Calculated properties

## TaCr2O6 (P-31m, #162)
r2SCAN+U results
energy above the convex hull: 50 meV per atom
DOS at EF: 0.50 per eV per atom
unrenormalised electronic heat capacity coefficient: 10.62 mJ/(mol K²)
density: 6.95 g/cm³
ΔHf (incl. SOC): -2.557 eV/atom

## Sn6CuTi10 (P-31m, #162)
DFT-r2SCAN results
energy above the convex hull: 17 meV per atom
cohesive energy of the solid: 4.51 eV/atom
DOS at EF: 0.69 per eV per atom
unrenormalised electronic heat capacity coefficient: 27.5 mJ/(mol K²)
density: 6.60 g/cm³
ΔHf (incl. SOC): -0.371 eV/atom

## GaZn6Ca12 (Im-3, #204)
DFT-r2SCAN results
energy above the convex hull: 39 meV per atom
cohesive energy of the solid: 2.12 eV/atom
DOS at EF: 0.47 per eV per atom
unrenormalised electronic heat capacity coefficient: 21.1 mJ/(mol K²)
density: 2.78 g/cm³

## Ag3In3Ga8 (Immm)
DFT-r2SCAN results
energy above the convex hull: 68 meV per atom
cohesive energy of the solid: 2.71 eV/atom
DOS at EF: 0.33 per eV per atom
unrenormalised electronic heat capacity coefficient: 10.9 mJ/(mol K²)
density: 7.44 g/cm³

## Pt2Rh5Ru (I4/mmm, #139)
DFT-r2SCAN results
energy above the convex hull: 8 meV per atom
cohesive energy of the solid: 5.63 eV/atom
DOS at EF: 1.10 per eV per atom
unrenormalised electronic heat capacity coefficient: 20.64 mJ/(mol K²)
density: 14.83 g/cm³
ΔHf (incl. SOC): -0.024 eV/atom

## Zr2Hf7Sc (Cmmm, #65)
DFT-r2SCAN results
energy above the convex hull: 73 meV per atom
cohesive energy of the solid: 5.93 eV/atom
DOS at EF: 0.87 per eV per atom
unrenormalised electronic heat capacity coefficient: 20.6 mJ/(mol K²)
density: 10.89 g/cm³
ΔHf (incl. SOC): 0.059 eV/atom

## InBi4S7 (Cm, #8)
r2SCAN+rVV10 results
energy above the convex hull: 76 meV per atom
cohesive energy of the solid: 3.30 eV/atom
DOS at EF: 0.38 per eV per atom
unrenormalised electronic heat capacity coefficient: 10.9 mJ/(mol K²)
density: 6.58 g/cm³
ΔHf (incl. SOC): -0.362 eV/atom

## BaSr2Pt9 (R-3m)
DFT-r2SCAN results
energy above the convex hull: 0.0 meV per atom
cohesive energy of the solid: 5.49 eV/atom
DOS at EF: 0.51 per eV per atom
unrenormalised electronic heat capacity coefficient: 14.4 mJ/(mol K²)
density: 14.61 g/cm³
ΔHf (incl. SOC): -0.729 eV/atom

## Y3Mg2Sn (P-3m1)
DFT-r2SCAN results
energy above the convex hull: 64 meV per atom
cohesive energy of the solid: 3.56 eV/atom
DOS at EF: 0.56 per eV per atom
unrenormalised electronic heat capacity coefficient: 7.98 mJ/(mol K²)
density: 4.49 g/cm³
ΔHf (incl. SOC): -0.382 eV/atom

## Pd3Mg2As2 (C2/m, #12)
DFT-r2SCAN results
energy above the convex hull: 55 meV per atom
cohesive energy of the solid: 3.62 eV/atom
DOS at EF: 0.35 per eV per atom
unrenormalised electronic heat capacity coefficient: 5.81 mJ/(mol K²)
density: 7.25 g/cm³

## Ag2Ba4O (I4/mmm, #139)
DFT-r2SCAN results
energy above the convex hull: 61 meV per atom
cohesive energy of the solid: 3.28 eV/atom
DOS at EF: 0.75 per eV per atom
unrenormalised electronic heat capacity coefficient: 12.39 mJ/(mol K²)
density: 5.25 g/cm³

## Fe5Al2SiB2 (Pm)
DFT-r2SCAN results
energy above the convex hull: 85 meV per atom
cohesive energy of the solid: 4.96 eV/atom
DOS at EF: 0.32 per eV per atom
unrenormalised electronic heat capacity coefficient: 7.5 mJ/(mol K²)
density: 6.28 g/cm³

## Ga4Ir3Co (I4/mmm, #139)
DFT-r2SCAN results
energy above the convex hull: 35 meV per atom
cohesive energy of the solid: 5.07 eV/atom
DOS at EF: 0.25 per eV per atom
unrenormalised electronic heat capacity coefficient: 4.80 mJ/(mol K²)
density: 14.09 g/cm³
ΔHf (incl. SOC): -0.367 eV/atom

## Y6GeTe2S3 (C2/m, #12)
DFT-r2SCAN results
energy above the convex hull: 48 meV per atom
cohesive energy of the solid: 5.35 eV/atom
DOS at EF: 0.36 per eV per atom
unrenormalised electronic heat capacity coefficient: 10.2 mJ/(mol K²)
density: 5.39 g/cm³
ΔHf (incl. SOC): -1.845 eV/atom

## CdHg2TlF8 (Pmmm, #47)
DFT-r2SCAN results
energy above the convex hull: 33 meV per atom
cohesive energy of the solid: 2.83 eV/atom
DOS at EF: 0.09 per eV per atom
unrenormalised electronic heat capacity coefficient: 2.5 mJ/(mol K²)
density: 8.46 g/cm³
ΔHf (incl. SOC): -1.876 eV/atom

## Ru5CoTa2B2 (P4/mbm, #127)
DFT-r2SCAN results
energy above the convex hull: 0.0 meV per atom
cohesive energy of the solid: 6.89 eV/atom
DOS at EF: 0.43 per eV per atom
unrenormalised electronic heat capacity coefficient: 10.0 mJ/(mol K²)
density: 12.48 g/cm³
ΔHf (incl. SOC): -0.436 eV/atom

## Cu3MgY2Ge4 (P-4m2, #115)
DFT-r2SCAN results
energy above the convex hull: 65 meV per atom
cohesive energy of the solid: 4.22 eV/atom
DOS at EF: 0.25 per eV per atom
unrenormalised electronic heat capacity coefficient: 6.0 mJ/(mol K²)
density: 6.41 g/cm³

## WAlGe (I4mm)
DFT-r2SCAN results
energy above the convex hull: 84 meV per atom
cohesive energy of the solid: 5.16 eV/atom
DOS at EF: 0.45 per eV per atom
unrenormalised electronic heat capacity coefficient: 3.18 mJ/(mol K²)
density: 10.47 g/cm³
ΔHf (incl. SOC): 0.001 eV/atom

## Ti2PSe2 (R-3m)
r2SCAN+rVV10 results
energy above the convex hull: 14 meV per atom
cohesive energy of the solid: 5.06 eV/atom
DOS at EF: 0.40 per eV per atom
unrenormalised electronic heat capacity coefficient: 4.70 mJ/(mol K²)
density: 4.94 g/cm³

## EuSe (Pm-3m)
r2SCAN+rVV10 results
energy above the convex hull: 287 meV per atom
cohesive energy of the solid: 4.62 eV/atom
DOS at EF: 0.24 per eV per atom
unrenormalised electronic heat capacity coefficient: 1.14 mJ/(mol K²)
density: 7.53 g/cm³
lab value: EuSe (Fm-3m): cohesive energy 861.8 kJ/mol (atomisation enthalpy at 298.15 K, weighted average of three measurements, Knudsen effusion mass spectrometry); EuSe (phase not stated): density 6.45 g/cm³ (298 K, cubic crystals)

## Sc2Rh3Ir3B4 (P2/m)
DFT-r2SCAN results
energy above the convex hull: 51 meV per atom
cohesive energy of the solid: 6.58 eV/atom
DOS at EF: 0.28 per eV per atom
unrenormalised electronic heat capacity coefficient: 7.9 mJ/(mol K²)
density: 11.1 g/cm³
ΔHf (incl. SOC): -0.695 eV/atom

## InSc4SbO (Cmcm, #63)
DFT-r2SCAN results
energy above the convex hull: 73 meV per atom
cohesive energy of the solid: 4.83 eV/atom
DOS at EF: 0.53 per eV per atom
unrenormalised electronic heat capacity coefficient: 8.82 mJ/(mol K²)
density: 5.08 g/cm³
ΔHf (incl. SOC): -1.413 eV/atom

## Ga4Ag4Sr3 (Immm, #71)
DFT-r2SCAN results
energy above the convex hull: 54 meV per atom
cohesive energy of the solid: 2.93 eV/atom
DOS at EF: 0.48 per eV per atom
unrenormalised electronic heat capacity coefficient: 12.4 mJ/(mol K²)
density: 6.05 g/cm³

## Zn10Cu2Mg (Fmmm, #69)
DFT-r2SCAN results
energy above the convex hull: 38 meV per atom
cohesive energy of the solid: 1.92 eV/atom
DOS at EF: 0.30 per eV per atom
unrenormalised electronic heat capacity coefficient: 9.1 mJ/(mol K²)
density: 7.14 g/cm³

## Pt3RhCa2Si4 (P-4m2, #115)
DFT-r2SCAN results
energy above the convex hull: 0.0 meV per atom
cohesive energy of the solid: 5.57 eV/atom
DOS at EF: 0.31 per eV per atom
unrenormalised electronic heat capacity coefficient: 7.3 mJ/(mol K²)
density: 8.58 g/cm³
ΔHf (incl. SOC): -1.029 eV/atom

## AuSc2S (Cmcm, #63)
DFT-r2SCAN results
energy above the convex hull: 24 meV per atom
cohesive energy of the solid: 5.08 eV/atom
DOS at EF: 0.50 per eV per atom
unrenormalised electronic heat capacity coefficient: 4.76 mJ/(mol K²)
density: 6.90 g/cm³
ΔHf (incl. SOC): -1.492 eV/atom

## Cs4CmO5 (I4, #79)
DFT-r2SCAN results
energy above the convex hull: 17 meV per atom
cohesive energy of the solid: 3.81 eV/atom
DOS at EF: 0.61 per eV per atom
unrenormalised electronic heat capacity coefficient: 1.72 ×10⁻⁴ k_B/K per atom
density: 5.85 g/cm³
M_tot: 4 μB per formula unit

## AuRhFe2 (Pmmm, #47)
DFT-r2SCAN results
energy above the convex hull: 114 meV per atom
cohesive energy of the solid: 4.58 eV/atom
DOS at EF: 0.72 per eV per atom
unrenormalised electronic heat capacity coefficient: 6.84 mJ/(mol K²)
density: 12.03 g/cm³
ΔHf (incl. SOC): -0.047 eV/atom

## La6As2P3Te (C2/m, #12)
r2SCAN+rVV10 results
energy above the convex hull: 4 meV per atom
cohesive energy of the solid: 5.58 eV/atom
DOS at EF: 0.21 per eV per atom
unrenormalised electronic heat capacity coefficient: 5.9 mJ/(mol K²)
density: 5.71 g/cm³
ΔHf (incl. SOC): -1.862 eV/atom

## La2Mg4RuAg (Amm2)
DFT-r2SCAN results
energy above the convex hull: 9 meV per atom
cohesive energy of the solid: 3.20 eV/atom
DOS at EF: 0.71 per eV per atom
unrenormalised electronic heat capacity coefficient: 13.36 mJ/(mol K²)
density: 4.97 g/cm³

## BiPd12Mn3 (P4/mmm, #123)
DFT-r2SCAN results
energy above the convex hull: 4 meV per atom
cohesive energy of the solid: 4.16 eV/atom
DOS at EF: 0.60 per eV per atom
unrenormalised electronic heat capacity coefficient: 22.6 mJ/(mol K²)
density: 11.09 g/cm³
ΔHf (incl. SOC): -0.316 eV/atom

## Ti3CP (Cmcm, #63)
DFT-r2SCAN results
energy above the convex hull: 0.0 meV per atom
cohesive energy of the solid: 6.16 eV/atom
DOS at EF: 0.45 per eV per atom
unrenormalised electronic heat capacity coefficient: 5.35 mJ/(mol K²)
density: 4.75 g/cm³